First-principles data

Q: What does r²SCAN+rVV10 give for the (010) surface of Li16Zn8Al16Se39 (space group P1) (remark: perhaps lowered by a distortion)?
A: The surface energy σ is 0.71 J/m^2.

Task: estimate the DFT (r2SCAN) result for Sc5HfC4 (space group C2/m).
Answer: total DOS at the Fermi energy calculated with SOC 0.19 per eV per atom and SOC-corrected cohesive energy 6.33 eV atom⁻¹